Holes in orthorhombic LiGaS2 was studied in HSE06 + spin-orbit coupling, where its thermopower at 900 K for a doping level of 1e+18 cm⁻³ equals 722 uV/K, its thermopower at 900 K for a doping level of 1e+19 cm⁻³ equals 524 uV/K, its thermopower at 900 K for a doping level of 1e+20 cm⁻³ equals 330 uV/K and its thermopower at 900 K for a doping level of 1e+21 cm⁻³ equals 155 uV/K.

Electrons in AgSnF5 [C2/c] was studied in r²SCAN + spin-orbit coupling, where its thermopower at 900 K for a doping level of 1e+18 cm⁻³ equals -554 uV/K, its thermopower at 900 K for a doping level of 1e+19 cm⁻³ equals -357 uV/K and its thermopower at 900 K for a doping level of 1e+20 cm⁻³ equals -172 uV/K.

Holes in MgGaN [P4/nmm] was studied in r²SCAN + spin-orbit coupling (remark: The undoped crystal's own electrons and holes change the coefficient by 10 μV/K or more up to 10²¹ per cm³ at 300 K, up to 10²¹ at 600 K and up to 10²¹ at 900 K, and the second set's often at heavier doping and lower temperature too. Those values, of which some even have their sign reversed, hang on the overlap, and on giving electrons and holes the same relaxation time. r2SCAN can close a real gap), where its thermopower at 900 K for a doping level of 1e+18 cm⁻³ equals -6 uV/K, its thermopower at 900 K for a doping level of 1e+19 cm⁻³ equals -6 uV/K, its thermopower at 900 K for a doping level of 1e+20 cm⁻³ equals -6 uV/K and its thermopower at 900 K for a doping level of 1e+21 cm⁻³ equals -6 uV/K.

Holes in BaSi [Cmcm] was studied in HSE06 + spin-orbit coupling, where its thermopower at 900 K for a doping level of 1e+18 cm⁻³ equals -4 uV/K, its thermopower at 900 K for a doping level of 1e+19 cm⁻³ equals -4 uV/K, its thermopower at 900 K for a doping level of 1e+20 cm⁻³ equals 0 uV/K and its thermopower at 900 K for a doping level of 1e+21 cm⁻³ equals 23 uV/K.

Electrons in ordered CdTe0.75Se0.25 [Pmm2] was studied in HSE06 + spin-orbit coupling, where its thermopower at 900 K for a doping level of 1e+18 cm⁻³ equals -352 uV/K and its thermopower at 900 K for a doping level of 1e+19 cm⁻³ equals -172 uV/K.

Electrons in Mg3Cu2Zn2P4 [P-3m1] was studied in r²SCAN + spin-orbit coupling (remark: The undoped crystal's own electrons and holes change the coefficient by 10 μV/K or more up to 10²⁰ per cm³ at 300 K, up to 10²⁰ at 600 K and up to 10²⁰ at 900 K, and the second set's often at heavier doping and lower temperature too. Those values hang on the overlap, and on giving electrons and holes the same relaxation time. r2SCAN can close a real gap. HSE06 gives these bands a gap of 0.13 eV), where its thermopower at 900 K for a doping level of 1e+18 cm⁻³ equals -15 uV/K, its thermopower at 900 K for a doping level of 1e+19 cm⁻³ equals -18 uV/K, its thermopower at 900 K for a doping level of 1e+20 cm⁻³ equals -43 uV/K and its thermopower at 900 K for a doping level of 1e+21 cm⁻³ equals -76 uV/K.

Holes in wurtz-stannite Li2CdGeO4 was studied in HSE06 + spin-orbit coupling, where its thermopower at 900 K for a doping level of 1e+18 cm⁻³ equals 857 uV/K, its thermopower at 900 K for a doping level of 1e+19 cm⁻³ equals 659 uV/K, its thermopower at 900 K for a doping level of 1e+20 cm⁻³ equals 461 uV/K and its thermopower at 900 K for a doping level of 1e+21 cm⁻³ equals 263 uV/K.

Holes in Cd2SeS [P3m1] was studied in HSE06 + spin-orbit coupling, where its thermopower at 900 K for a doping level of 1e+18 cm⁻³ equals 656 uV/K, its thermopower at 900 K for a doping level of 1e+19 cm⁻³ equals 460 uV/K, its thermopower at 900 K for a doping level of 1e+20 cm⁻³ equals 272 uV/K and its thermopower at 900 K for a doping level of 1e+21 cm⁻³ equals 123 uV/K.

Within r²SCAN + spin-orbit coupling, holes in BiAsS3 [Pnma] (remark: The undoped crystal's own electrons and holes change the coefficient by 10 μV/K or more up to 10¹⁹ per cm³ at 900 K, and the second set's often at heavier doping and lower temperature too. Those values hang on the gap, and on giving electrons and holes the same relaxation time. r2SCAN usually makes a gap too narrow. HSE06 gives these bands a gap of 1.29 eV) is found to have a thermopower at 900 K for a doping level of 1e+19 cm⁻³ of 525 uV/K, a thermopower at 900 K for a doping level of 1e+20 cm⁻³ of 352 uV/K and a thermopower at 900 K for a doping level of 1e+21 cm⁻³ of 160 uV/K.

Within r²SCAN + spin-orbit coupling, electrons in ZnH2Se2O8 [P21/c] is found to have a thermopower at 900 K for a doping level of 1e+18 cm⁻³ of -559 uV/K, a thermopower at 900 K for a doping level of 1e+19 cm⁻³ of -362 uV/K and a thermopower at 900 K for a doping level of 1e+20 cm⁻³ of -177 uV/K.

Holes in Zn3WN4 [I-42m] was studied in r²SCAN + spin-orbit coupling, where its thermopower at 900 K for a doping level of 1e+18 cm⁻³ equals 814 uV/K, its thermopower at 900 K for a doping level of 1e+19 cm⁻³ equals 615 uV/K, its thermopower at 900 K for a doping level of 1e+20 cm⁻³ equals 418 uV/K and its thermopower at 900 K for a doping level of 1e+21 cm⁻³ equals 224 uV/K.

Within r²SCAN + spin-orbit coupling, holes in PbSe3 [P21/m] (remark: The undoped crystal's own electrons and holes change the coefficient by 10 μV/K or more up to 10¹⁸ per cm³ at 300 K, up to 10¹⁹ at 600 K and up to 10²⁰ at 900 K, and the second set's often at heavier doping and lower temperature too. Those values hang on the gap, and on giving electrons and holes the same relaxation time. r2SCAN usually makes a gap too narrow. HSE06 gives these bands a gap of 0.39 eV) is found to have a thermopower at 900 K for a doping level of 1e+18 cm⁻³ of 98 uV/K, a thermopower at 900 K for a doping level of 1e+19 cm⁻³ of 134 uV/K, a thermopower at 900 K for a doping level of 1e+20 cm⁻³ of 242 uV/K and a thermopower at 900 K for a doping level of 1e+21 cm⁻³ of 107 uV/K.

Electrons in Sr2HfSnO6 [P21/c] was studied in HSE06 + spin-orbit coupling, where its thermopower at 900 K for a doping level of 1e+18 cm⁻³ equals -544 uV/K, its thermopower at 900 K for a doping level of 1e+19 cm⁻³ equals -349 uV/K, its thermopower at 900 K for a doping level of 1e+20 cm⁻³ equals -183 uV/K and its thermopower at 900 K for a doping level of 1e+21 cm⁻³ equals -93 uV/K.

Within HSE06 + spin-orbit coupling, electrons in As2SO6 [P21212] is found to have a thermopower at 900 K for a doping level of 1e+18 cm⁻³ of -812 uV/K, a thermopower at 900 K for a doping level of 1e+19 cm⁻³ of -614 uV/K, a thermopower at 900 K for a doping level of 1e+20 cm⁻³ of -416 uV/K and a thermopower at 900 K for a doping level of 1e+21 cm⁻³ of -225 uV/K.

Within HSE06 + spin-orbit coupling, electrons in MgSeO4 [Pnma] is found to have a thermopower at 900 K for a doping level of 1e+18 cm⁻³ of -555 uV/K, a thermopower at 900 K for a doping level of 1e+19 cm⁻³ of -358 uV/K and a thermopower at 900 K for a doping level of 1e+20 cm⁻³ of -173 uV/K.

Electrons in davanite (K2TiSi6O15) was studied in HSE06 + spin-orbit coupling (remark: The electrons are so heavy that they may hop rather than move in bands, which the calculation assumes), where its thermopower at 900 K for a doping level of 1e+18 cm⁻³ equals -821 uV/K, its thermopower at 900 K for a doping level of 1e+19 cm⁻³ equals -623 uV/K, its thermopower at 900 K for a doping level of 1e+20 cm⁻³ equals -424 uV/K and its thermopower at 900 K for a doping level of 1e+21 cm⁻³ equals -224 uV/K.